First-principles data

Within DFT-HSE06, the rhombohedral diantimony tritelluride (01-18) surface (space group R-3m, no. 166) (top layer Te, then Sb, from the bulk band edges) is found to have a conduction band minimum below the vacuum level of 4.2 eV.